Al6NbTi (space group P4/mmm, No. 123); r²SCAN; interband ε2 (3 eV): 21; interband ε2 (5 eV): 19
RhNb2Hf2 (space group I4/mmm, No. 139); r²SCAN; interband ε2 (0.5 eV): 86; interband ε2 (0.75 eV): 63; interband ε2 (1 eV): 49; interband ε2 (1.25 eV): 39; interband ε2 (1.5 eV): 28; interband ε2 (2 eV): 23
Th2Zn17-type Zn17Dy2; r²SCAN; interband ε2 (3 eV): 23; interband ε2 (5 eV): 5.5
Pu2H3Cl (space group P-3m1, No. 164); r²SCAN; interband ε2 (0.5 eV): 2.6; interband ε2 (0.75 eV): 5.6; interband ε2 (1 eV): 8.2; interband ε2 (1.25 eV): 10; interband ε2 (1.5 eV): 8.9; interband ε2 (2 eV): 8.4
ZnCu8Ca3 (space group R3m, No. 160); r²SCAN; interband ε2 (0.5 eV): 142; interband ε2 (0.75 eV): 60; interband ε2 (1 eV): 36; interband ε2 (1.25 eV): 21; interband ε2 (1.5 eV): 12; interband ε2 (2 eV): 12
AuPtBa3 (space group Cmmm, No. 65); r²SCAN; interband ε2 (0.5 eV): 50; interband ε2 (0.75 eV): 31; interband ε2 (1 eV): 24; interband ε2 (1.25 eV): 21; interband ε2 (1.5 eV): 14; interband ε2 (2 eV): 6.7
Y2IrP (space group Amm2); r²SCAN; interband ε2 (3 eV): 15; interband ε2 (5 eV): 8.5
AlAu2Sr2 (space group Fdd2, No. 43); r²SCAN; interband ε2 (0.5 eV): 69; interband ε2 (0.75 eV): 39; interband ε2 (1 eV): 37; interband ε2 (1.25 eV): 28; interband ε2 (1.5 eV): 21; interband ε2 (2 eV): 13
Al3Rh4Ti (space group P4/mmm, No. 123); r²SCAN; interband ε2 (3 eV): 15; interband ε2 (5 eV): 9.1
MnPt6Ga (space group P4/mmm); r²SCAN; interband ε2 (3 eV): 17; interband ε2 (5 eV): 6.0
Y2HfAs3 (space group I4/mmm); r²SCAN; interband ε2 (0.5 eV): 5.2; interband ε2 (0.75 eV): 2.9; interband ε2 (1 eV): 3.9; interband ε2 (1.25 eV): 5.7; interband ε2 (1.5 eV): 7.1; interband ε2 (2 eV): 7.9
RhThP (space group P6_3/mmc, No. 194); r²SCAN; interband ε2 (0.5 eV): 4.0; interband ε2 (0.75 eV): 10; interband ε2 (1 eV): 41; interband ε2 (1.25 eV): 18; interband ε2 (1.5 eV): 15; interband ε2 (2 eV): 10